## C19H15ClN4O (Cc)
r2SCAN+rVV10 results
VB1–VB2 splitting: 0.02 eV

## ordered Na0.5Li0.5YF4 (Cmcm)
DFT (r2SCAN) results
VB1–VB2 splitting: 0.00 eV

## CsNaSnBr6 (P312)
r2SCAN+rVV10 results
VB1–VB2 splitting: 0.00 eV

## C14H14O2 (P-1)
r2SCAN+rVV10 results
VB1–VB2 splitting: 0.13 eV